Calculated properties

According to PBE+D3(BJ), W2SSe3 (space group P3m1) has a conventional cell volume of 115.0 Å³ and a number of formula units Z of 1. According to SevenNet-l3i5 (machine-learned potential), HfZnO$_3$ (space group R3c) has a conventional cell volume (hexagonal axes) of 356.6 Å³ and a number of formula units Z of 6. According to r2SCAN meta-GGA, SnHgCu$_2$STe$_3$ (space group Cm) has a conventional cell volume of 445.9 Å³ and a number of atoms in the cell of 16. According to DFT (PBEsol), ordered In$_2$Se$_{0.25}$S$_{0.75}$ (space group Cm) has a conventional cell volume of 585.6 Å³ and a number of atoms in the cell of 24. At the r2SCAN+rVV10 level, HgBaKSb (space group F$\bar{4}$3m) shows a conventional cell volume (16 atoms) of 559.7 Å³ and a volume per atom of 34.98 Å³. According to r2SCAN meta-GGA, RuTiSi$_4$ (space group F222) has a conventional cell volume (24 atoms) of 313.9 Å³. At the DFT (PBEsol) level, W (space group Im$\bar{3}$m) shows a conventional cell volume of 31.38 Å³ and a number of atoms in the cell of 2. At the r2SCAN meta-GGA level, Pt$_3$Lu$_4$Si (space group Pmn2$_1$) shows a conventional cell volume (16 atoms) of 332.6 Å³.